Computed values

r2SCAN meta-GGA predicts that Al3CaSi (space group No. 107) has a Ca 3d contribution to N(E_F) in states per eV per Ca atom of 0.46, an Al 3p contribution to N(E_F) in states per eV per Al atom of 0.24 and a Si 3p contribution to N(E_F) in states per eV per Si atom of 0.23.

r2SCAN meta-GGA gives PdCoY4 (space group No. 15) an Y 4d contribution to N(E_F) in states per eV per Y atom of 0.72, a Co 3d contribution to N(E_F) in states per eV per Co atom of 0.30 and a Pd 4d contribution to N(E_F) in states per eV per Pd atom of 0.12.

r2SCAN meta-GGA predicts that NbNiAl (space group I4mm) has a Nb 4d contribution to N(E_F) in states per eV per Nb atom of 0.63, a Ni 3d contribution to N(E_F) in states per eV per Ni atom of 0.65 and an Al 3p contribution to N(E_F) in states per eV per Al atom of 0.15.

r2SCAN meta-GGA gives Ga3ZnMg (space group No. 11) a Zn 3d contribution to N(E_F) in states per eV per Zn atom of 0.012, a Ga 4s contribution to N(E_F) in states per eV per Ga atom of 0.10 and a Ga 4p contribution to N(E_F) in states per eV per Ga atom of 0.35.

r2SCAN meta-GGA predicts that MgRuAl (space group I4mm) has a Ru 4d contribution to N(E_F) in states per eV per Ru atom of 0.50 and an Al 3p contribution to N(E_F) in states per eV per Al atom of 0.34.

r2SCAN meta-GGA gives Sn2Y5Si2 (space group No. 64) an Y 4d contribution to N(E_F) in states per eV per Y atom of 0.43, a Sn 5s contribution to N(E_F) in states per eV per Sn atom of 0.010, a Sn 5p contribution to N(E_F) in states per eV per Sn atom of 0.33 and a Si 3p contribution to N(E_F) in states per eV per Si atom of 0.18.

r2SCAN meta-GGA predicts that W2Nb3Ta8 (space group No. 2) has a Ta 5d contribution to N(E_F) in states per eV per Ta atom of 0.93, a Nb 4d contribution to N(E_F) in states per eV per Nb atom of 0.94 and a W 5d contribution to N(E_F) in states per eV per W atom of 0.63.

r²SCAN+rVV10 gives Np3ThCs4Se8 (space group No. 166) a Th 6d contribution to N(E_F) in states per eV per Th atom of 0.90, a Th 5f contribution to N(E_F) in states per eV per Th atom of 0.23, a Np 6d contribution to N(E_F) in states per eV per Np atom of 0.62, a Np 5f contribution to N(E_F) in states per eV per Np atom of 0.39 and a Se 4p contribution to N(E_F) in states per eV per Se atom of 0.044.

r2SCAN meta-GGA gives ZnCu2Y2 (space group No. 127) an Y 4d contribution to N(E_F) in states per eV per Y atom of 1.30, a Cu 3d contribution to N(E_F) in states per eV per Cu atom of 0.081 and a Zn 3d contribution to N(E_F) in states per eV per Zn atom of 0.008.

r2SCAN meta-GGA gives Sn3ZnSc5 (space group No. 193) a Sc 3d contribution to N(E_F) in states per eV per Sc atom of 1.08, a Zn 3d contribution to N(E_F) in states per eV per Zn atom of 0.009, a Sn 5s contribution to N(E_F) in states per eV per Sn atom of 0.010 and a Sn 5p contribution to N(E_F) in states per eV per Sn atom of 0.098.

r2SCAN meta-GGA predicts that PdAg5Zn6 (space group Immm) has a Pd 4d contribution to N(E_F) in states per eV per Pd atom of 0.16, an Ag 4d contribution to N(E_F) in states per eV per Ag atom of 0.037 and a Zn 3d contribution to N(E_F) in states per eV per Zn atom of 0.005.

r2SCAN meta-GGA predicts that Au3Hf (space group No. 139) has a Hf 5d contribution to N(E_F) in states per eV per Hf atom of 0.98 and an Au 5d contribution to N(E_F) in states per eV per Au atom of 0.086.

r2SCAN meta-GGA gives Zn5Zr4La (space group No. 123) a La 5d contribution to N(E_F) in states per eV per La atom of 1.37, a La 4f contribution to N(E_F) in states per eV per La atom of 0.15, a Zr 4d contribution to N(E_F) in states per eV per Zr atom of 0.56 and a Zn 3d contribution to N(E_F) in states per eV per Zn atom of 0.010.

r2SCAN meta-GGA predicts that Zr8Mg (space group No. 139) has a Zr 4d contribution to N(E_F) in states per eV per Zr atom of 0.91.

r2SCAN meta-GGA predicts that InMgY2N (space group No. 123) has an Y 4d contribution to N(E_F) in states per eV per Y atom of 0.13, an In 5s contribution to N(E_F) in states per eV per In atom of 0.001, an In 5p contribution to N(E_F) in states per eV per In atom of 0.040 and a N 2p contribution to N(E_F) in states per eV per N atom of 0.007.

r2SCAN meta-GGA predicts that Tb2InGe2 (space group P4/mbm) has a Tb 5d contribution to N(E_F) in states per eV per Tb atom of 0.52, an In 5s contribution to N(E_F) in states per eV per In atom of 0.26, an In 5p contribution to N(E_F) in states per eV per In atom of 0.21, a Ge 4s contribution to N(E_F) in states per eV per Ge atom of 0.067 and a Ge 4p contribution to N(E_F) in states per eV per Ge atom of 0.21.

r2SCAN meta-GGA gives Zn2Au3Ag (space group No. 65) an Ag 4d contribution to N(E_F) in states per eV per Ag atom of 0.045, an Au 5d contribution to N(E_F) in states per eV per Au atom of 0.057 and a Zn 3d contribution to N(E_F) in states per eV per Zn atom of 0.005.

r2SCAN meta-GGA predicts that AlPd3La4 (space group No. 25) has a La 5d contribution to N(E_F) in states per eV per La atom of 0.98, a La 4f contribution to N(E_F) in states per eV per La atom of 0.10, a Pd 4d contribution to N(E_F) in states per eV per Pd atom of 0.10 and an Al 3p contribution to N(E_F) in states per eV per Al atom of 0.56.

r²SCAN+rVV10 predicts that Na2UPo3 (space group C2/m) has a U 6d contribution to N(E_F) in states per eV per U atom of 0.066, a U 5f contribution to N(E_F) in states per eV per U atom of 0.87 and a Po 6p contribution to N(E_F) in states per eV per Po atom of 0.074.

r2SCAN meta-GGA gives TcPaSiH2 (space group No. 63) a Pa 6d contribution to N(E_F) in states per eV per Pa atom of 0.59, a Pa 5f contribution to N(E_F) in states per eV per Pa atom of 1.32, a Tc 4d contribution to N(E_F) in states per eV per Tc atom of 0.62, a Si 3p contribution to N(E_F) in states per eV per Si atom of 0.15 and a H 1s contribution to N(E_F) in states per eV per H atom of 0.017.

r2SCAN meta-GGA predicts that Zn2NbHf2 (space group No. 12) has a Hf 5d contribution to N(E_F) in states per eV per Hf atom of 0.77, a Nb 4d contribution to N(E_F) in states per eV per Nb atom of 1.09 and a Zn 3d contribution to N(E_F) in states per eV per Zn atom of 0.014.

r²SCAN+rVV10 predicts that GaHg2Br (space group No. 11) has a Hg 5d contribution to N(E_F) in states per eV per Hg atom of 0.003, a Ga 4s contribution to N(E_F) in states per eV per Ga atom of 0.011, a Ga 4p contribution to N(E_F) in states per eV per Ga atom of 0.093 and a Br 4p contribution to N(E_F) in states per eV per Br atom of 0.025.

r2SCAN meta-GGA gives GaNi16Y2 (space group No. 160) an Y 4d contribution to N(E_F) in states per eV per Y atom of 0.29, a Ni 3d contribution to N(E_F) in states per eV per Ni atom of 1.10, a Ga 4s contribution to N(E_F) in states per eV per Ga atom of 0.12 and a Ga 4p contribution to N(E_F) in states per eV per Ga atom of 0.23.

r2SCAN meta-GGA gives SnZr2Sc (space group No. 63) a Sc 3d contribution to N(E_F) in states per eV per Sc atom of 0.39, a Zr 4d contribution to N(E_F) in states per eV per Zr atom of 0.53, a Sn 5s contribution to N(E_F) in states per eV per Sn atom of 0.008 and a Sn 5p contribution to N(E_F) in states per eV per Sn atom of 0.099.